EuF2 in Fm-3m, (111) surface, ending in F over Eu | r²SCAN | surface relaxation Δz of the outer F atoms (relative to the slab center, outward positive): -0.08 Å